monoclinic titanium nickel arsenide Ti3Ni4As4 [Pm] by r²SCAN -> stiffness matrix element C11 222 GPa, stiffness matrix element C12 104 GPa, stiffness matrix element C13 97.9 GPa, stiffness matrix element C22 238 GPa, stiffness matrix element C23 116 GPa, stiffness matrix element C33 286 GPa
rhombohedral manganese chromium vanadium selenide Mn2CrVSe6 [R3] by r²SCAN -> mean Bader effective charge QB of Mn 1.19 e, mean Bader effective charge QB of Cr 1.24 e, mean Bader effective charge QB of V 1.37 e, mean Bader effective charge QB of Se -0.83 e
rhombohedral V3W3Sn2 intermetallic [R32] by r²SCAN -> mean Bader effective charge QB of V 0.78 e, mean Bader effective charge QB of W -0.41 e, mean Bader effective charge QB of Sn -0.55 e
tetragonal TiFe2Ni9 intermetallic [P4/mmm] by r²SCAN -> σ_abs/V for a small spherical nanoparticle in water at λ = 400–700 nm 10 μm²/μm³, σ_abs/V for a small spherical nanoparticle in water at λ = 700–1350 nm 2.5 μm²/μm³